r2SCAN meta-GGA predicts that NbRu3B (space group Pm-3m, No. 221) has a lowest q = 0 optical phonon frequency ν_opt (minus sign if imaginary) of 80.29 cm⁻¹. DFT (PBEsol) gives RbInW2O8 (space group P-3m1, No. 164) a lowest q = 0 optical phonon frequency ν_opt (minus sign if imaginary) of 22.59 cm⁻¹, a direction-averaged optical dielectric constant of 2.890, an orientationally averaged refractive index in the long-wavelength limit of 1.700 and an extraordinary minus ordinary refractive index of -0.044. SevenNet-0 (machine-learned potential) predicts that SrRh2B2N (space group I4/mmm, No. 139) has a lowest q = 0 optical phonon frequency ν_opt (minus sign if imaginary) of 97.63 cm⁻¹. r2SCAN meta-GGA predicts that RuGe2 (space group C2/m, No. 12) (uniaxially strained by -0.5% along [100]) has a lowest q = 0 optical phonon frequency ν_opt (minus sign if imaginary) of 123.5 cm⁻¹. r2SCAN meta-GGA predicts that Hf4PdPt3Ge4 (space group P-43m, No. 215) (lattice parameters set to Ti4PdPt3Ge4 values) has a lowest q = 0 optical phonon frequency ν_opt (minus sign if imaginary) of 105.3 cm⁻¹. PET-OMAD-S (machine-learned potential) predicts that In3Ga (space group Pm-3m) has a lowest q = 0 optical phonon frequency ν_opt (minus sign if imaginary) of 49.57 cm⁻¹. DFT (PBEsol) gives LiBaInSb2 (space group I-4m2, No. 119) a lowest q = 0 optical phonon frequency ν_opt (minus sign if imaginary) of 60.40 cm⁻¹. SevenNet-l3i5 (machine-learned potential) gives Mo2Co3Cu (space group R-3m, No. 166) a lowest q = 0 optical phonon frequency ν_opt (minus sign if imaginary) of 26.76 cm⁻¹. PET-OMat-S+D3(BJ) (machine-learned potential) gives SbS (space group P-3m1, No. 164) a lowest q = 0 optical phonon frequency ν_opt (minus sign if imaginary) of 20.63 cm⁻¹. HISS gives Ag3SO4F (space group P-43m) a lowest q = 0 optical phonon frequency ν_opt (minus sign if imaginary) of 46.08 cm⁻¹. SevenNet-0 (machine-learned potential) predicts that LaAgCdSb2 (space group P3m1, No. 156) (shear strain of +4.5% between the [11-20] and [1-100] directions) has a lowest q = 0 optical phonon frequency ν_opt (minus sign if imaginary) of 44.13 cm⁻¹. HSE06 hybrid DFT predicts that ordered Sc4ZrZn0.5Hg0.5 (space group I4/mmm, No. 139) has a lowest q = 0 optical phonon frequency ν_opt (minus sign if imaginary) of 60.85 cm⁻¹.